Simulation summary

Within r²SCAN, Pd3Ba2Sb4 in I4/mmm is found to have a theoretical density of 7.40 g/cm^3, a ΔE vs. competing phases of 38 meV per atom, a cohesive energy Ec of 3.80 eV per atom and a DOS(EF) of 0.39 per eV per atom.
IrRhPtBiO6 in P2/m was studied in r²SCAN, where its theoretical density equals 10.93 g/cm^3, its ΔE vs. competing phases equals 37 meV per atom, its cohesive energy Ec equals 4.69 eV per atom and its DOS(EF) equals 0.37 per eV per atom.
Within r²SCAN, BaMg2Cd4 in Pnma is found to have a theoretical density of 5.90 g/cm^3, a ΔE vs. competing phases of 36 meV per atom, a cohesive energy Ec of 1.61 eV per atom and a DOS(EF) of 0.37 per eV per atom.
Within r2SCAN+rVV10, NaCs2SbCl6 double perovskite is found to have a theoretical density of 3.40 g/cm^3, a ΔE vs. competing phases of -4 meV per atom and a cohesive energy Ec of 3.20 eV per atom.
Within PBEsol, Mg2Sb2O7 in C2/m is found to have a theoretical density of 4.434 g/cm^3, a mean nearest-neighbour (NN) spacing of 1.926 Å, an a-axis length of 6.441 Å, a cell length b of 9.163 Å, a cell parameter along the c axis of 5.206 Å and a β (conventional cell) of 99.80 °.
WZr2Si6 in C222 was studied in r²SCAN, where its theoretical density equals 6.425 g/cm^3, its mean nearest-neighbour (NN) spacing equals 2.582 Å, its a-axis length equals 4.852 Å, its cell length b equals 8.515 Å, its cell parameter along the c axis equals 6.691 Å and its average Zr-site bond length (10 nearest neighbors) equals 2.768 Å.
Within r²SCAN, CrFeAg2Se4 in R3m is found to have a theoretical density of 6.22 g/cm^3, a ΔE vs. competing phases of 65 meV per atom, a cohesive energy Ec of 3.39 eV per atom and a DOS(EF) of 0.10 per eV per atom.
non-crystalline Co62B17Fe14Ni7 was studied in r²SCAN (remark: a learned potential made the glass), where its mass per unit volume equals 8.27 g/cm^3.
Within r²SCAN, AgF2 in I2_12_12_1 is found to have a theoretical density of 5.02 g/cm^3, a ΔE vs. competing phases of 93 meV per atom and a cohesive energy Ec of 2.76 eV per atom. In the lab, AgF2 (orthorhombic, Pbca) shows a density of 5.942 g/cm³.
Within r²SCAN, Sn4Cu4Pt3NiSc4 in P-43m (+1% equibiaxial strain in (001)) is found to have a theoretical density of 9.656 g/cm^3, a mean nearest-neighbour (NN) spacing of 2.757 Å, a minimum first-shell distance around Sc of 2.762 Å, a distance from Sc to its farthest first-shell neighbor of 3.314 Å and a strain component in the direction normal to (001) of -1.801 %.
LaRa2SbO6 in R-3 was studied in PBEsol, where its theoretical density equals 8.186 g/cm^3, its mean nearest-neighbour (NN) spacing equals 2.231 Å, its a-axis length equals 6.150 Å, its cell parameter along the c axis equals 15.03 Å and its average Sb-site bond length (6 nearest neighbors) equals 2.008 Å.
FeB3 in P-6m2 was studied in r²SCAN, where its theoretical density equals 4.96 g/cm^3, its ΔE vs. competing phases equals 66 meV per atom, its cohesive energy Ec equals 5.88 eV per atom and its DOS(EF) equals 0.31 per eV per atom.